r2SCAN+rVV10 predicts that the (130) As<sub>4</sub>Ca<sub>3</sub> surface (space group Fdd2, #43) (terminated by Ca (out of 3 Ca) over half a layer of As and 2 As and, on the other side, terminated by half a layer of As over 2 Ca (out of 3 Ca) and 2 As) has a mean surface energy of 0.79 J/m² and a mean tensile surface stress averaged over directions of 0.8 N/m. DFT (r2SCAN) gives Ba2Ti3Nb4O18 (space group P21/c) an energy above hull of 0.0 meV/atom, a cohesive energy of 6.71 eV/atom and a density of 5.21 g/cm³. DFT (PBEsol) gives Al<sub>6</sub>FeLa<sub>2</sub>Ru (space group P4/mmm, #123) (2:2 superlattice) a computed band gap of 0.00 eV. r2SCAN+rVV10 predicts that BHg<sub>2</sub>RbSe<sub>4</sub> (space group I222, #23) has a mean Bader basin volume (Rb) of 27.0 Å³, a mean Bader basin volume (Hg) of 26.6 Å³, a mean Bader basin volume (B) of 6.8 Å³ and a mean Bader basin volume (Se) of 31.3 Å³. DFT (r2SCAN) predicts that CHfMnV (space group I4mm, #107) has a largest atomic moment of 2.48 μB, a magnetisation of 0.11 T and a size of the spin polarisation at Fermi level of 30 %. DFT (r2SCAN) gives AsGe<sub>2</sub>Hg<sub>2</sub>P<sub>3</sub> (space group C2, #5) a field gradient Vzz (Ge) of 0.32 ×10²¹ V/m², a field gradient's asymmetry (Ge) of 0.69, a quadrupole coupling size (Ge) of 1.51 MHz, a highest NQR line (Ge) of 0.242 MHz, a field gradient Vzz (As) of -14.7 ×10²¹ V/m² and a field gradient's asymmetry (As) of 0.70. r2SCAN+rVV10 shifted to the HSE06 gap gives C18H15AgN4O4 (space group P-1) a refractive index at long wavelengths of 1.79, an electronic permittivity of 3.21, a refractive index at 589 nm of 1.83, a birefringence at long wavelengths of 0.325, a birefringence at 589 nm of 0.364 and a Abbe number of 24. DFT (r2SCAN) predicts that AlBO<sub>4</sub>Zn (space group I-4, #82) (-0.8% biaxial strain parallel to (001)) has a lowest optical phonon at the zone centre (negative if imaginary) of 186.8 cm⁻¹, a mean electronic relative permittivity of 2.965, a long-wavelength refractive index (mean over directions) of 1.722 and a birefringence (extraordinary less ordinary index) of -0.002. DFT (r2SCAN) gives TiV2Sn (space group P42/mmc) a permittivity at 633 nm (ε1) of 4.7 and a permittivity at 633 nm (ε2) of 23. DFT (r2SCAN) predicts that IrNb (space group P2<sub>1</sub>/m, #11) has a wavelength (dip in reflectance) of 610 nm and a reflectance (dip in reflectance) of 53 %. DFT (r2SCAN) predicts that NaTlCa2F8 (space group Pmmm) has an energy above hull of 26 meV/atom, a cohesive energy of 4.48 eV/atom, a density of 4.74 g/cm³ and a formation energy with spin-orbit coupling of -3.276 eV/atom. CHGNet 0.3.0 (machine-learned potential) gives FeInO<sub>4</sub> (space group I4<sub>1</sub>md, #109) (remark: without LO-TO splitting) a highest zone-center phonon frequency of 578 cm⁻¹. r2SCAN+U gives CrO<sub>4</sub>ScZn (space group Imma, #74) a Neel temperature of 23 K, a mean field temperature of 61 K, a Curie Weiss temperature of -70 K, a magnon bandwidth of 11 meV and a fastest magnon speed of 4.8 km/s. r2SCAN with HSE06 band edges predicts that a C<sub>O</sub> center in BaO<sub>6</sub>Ta<sub>2</sub> (space group P-31m, #162) (remark: further charges may be stable) has a transition level above valence band (-1/-2) of 3.20 eV and a transition level below conduction band (-1/-2) of 2.73 eV. DFT (r2SCAN) gives Pt<sub>2</sub>Ta<sub>5</sub>Ti (space group P-4m2, #115) (remark: metallic, and in good metals electrons carry most of the heat) an electronic thermal conductivity by Wiedemann Franz at 300 K of 6.3 W/(m K), a bulk over shear modulus of 2.02, a longitudinal sound speed of 4.84 km/s, a transverse sound speed of 2.64 km/s, a mean sound speed of 2.94 km/s, a Debye temperature of 341 K and a minimum lattice thermal conductivity of 0.85 W/(m K). r2SCAN+rVV10 with HSE06 band edges predicts that orthorhombic Ca<sub>2</sub>Ge (011) deposited on tetragonal Ba<sub>3</sub>SiO<sub>5</sub> (112) has a valence offset (film less substrate) of 3.99 eV and a conduction offset (film less substrate) of -0.26 eV. r2SCAN+rVV10 predicts that BiLa<sub>4</sub>Se<sub>2</sub>Sn (space group P2/m, #10) has an elastic constant (C44) of 48.9 GPa, an elastic constant (C55) of 48.9 GPa, an elastic constant (C66) of 36.9 GPa, an elastic constant (C15) of -22.5 GPa, an elastic constant (C25) of 18.5 GPa and an elastic constant (C35) of 1.1 GPa. DFT (r2SCAN) predicts that the (112) surface of CsSbClF3 (space group I-42m) (ending in SbF2 over 2 F, from the bulk band edges) has a surface ionization energy of 6.28 eV. hybrid DFT (HSE06) gives chalcopyrite AgGaS<sub>2</sub> (space group I-42d, #122) a computed band gap of 2.27 eV. Experimentally, it has a band gap of 2.55 eV (chalcopyrite). PET-MAD-S 1.6 (machine-learned potential) gives S<sub>2</sub>Se<sub>2</sub>TeZn<sub>5</sub> (space group R3m, #160) a volume of 22.5 Å³ per atom. r2SCAN+rVV10 predicts that C<sub>11</sub>H<sub>19</sub>Cl<sub>4</sub>N<sub>3</sub>O<sub>2</sub>Sn (space group P-1, #2) has a mean Bader basin volume (N) of 12.1 Å³, a mean Bader basin volume (H) of 6.1 Å³, a mean Bader basin volume (Sn) of 11.9 Å³, a mean Bader basin volume (C) of 8.7 Å³, a mean Bader basin volume (O) of 16.5 Å³ and a mean Bader basin volume (Cl) of 32.7 Å³. DFT (r2SCAN) gives CuPt<sub>3</sub>Ta (space group C2/c, #15) an interband ε2 (3 eV) of 19 and an interband ε2 (5 eV) of 10. r2SCAN+rVV10 gives the antifluorite K<sub>2</sub>S (110)/rhombohedral CaCN<sub>2</sub> (01-12) interface a work of separation of 0.68 J/m², a shortest distance across of 2.73 Å and an interface dipole of -0.62 eV. r2SCAN+rVV10 predicts that AlF<sub>5</sub>In<sub>2</sub> (space group C2/c, #15) has a bulk over shear modulus of 1.65, a longitudinal sound speed of 3.11 km/s, a transverse sound speed of 1.80 km/s, a mean sound speed of 2.00 km/s, a Debye temperature of 242 K and a minimum lattice thermal conductivity of 0.62 W/(m K).